Calculated properties

vysotskite (palladium sulfide)
functional: r²SCAN
cell volume (16 atoms): 278.0 Å³
volume per atom: 17.37 Å³

RbLaF₄ in R3̄m, #166
functional: LDA
unit cell volume (hexagonal axes, Z = 3): 318.2 Å³